Simulation summary

cubic W3V in Fm-3m, no. 225 / r²SCAN with the coupling to phonons / Sommerfeld coefficient γ in r2SCAN 4.25 mJ/(mol K²)
orthorhombic Pd5BaGe3 in Cmcm, no. 63 / r²SCAN with the coupling to phonons / Sommerfeld coefficient γ in r2SCAN 11.84 mJ/(mol K²)
tetragonal Pt7YGe2 in I4/mmm, no. 139 / r²SCAN with the coupling to phonons / Sommerfeld coefficient γ in r2SCAN 7.29 mJ/(mol K²)
tetragonal MoZrGe4 in P4/mmm, no. 123 / r²SCAN with the coupling to phonons / Sommerfeld coefficient γ in r2SCAN 6.57 mJ/(mol K²)
hexagonal W2LuC3 in P63/mmc, no. 194 / r²SCAN with the coupling to phonons / Sommerfeld coefficient γ in r2SCAN 8.92 mJ/(mol K²)
Pd8AuGe2 in C2/m / r²SCAN with the coupling to phonons / Sommerfeld coefficient γ in r2SCAN 10.88 mJ/(mol K²)
cubic TaGe in P213, no. 198 / r²SCAN with the coupling to phonons / Sommerfeld coefficient γ in r2SCAN 1.87 mJ/(mol K²)